Simulation summary

r2SCAN with spin–orbit coupling run on orthorhombic Sc6Fe2Zn (No. 71) finished: total spin magnetisation (μ₀M_spin) = 0.12 T
r2SCAN with spin–orbit coupling run on Sc4Co2CuZn (R-3m) finished: total spin magnetisation (μ₀M_spin) = 0.08 T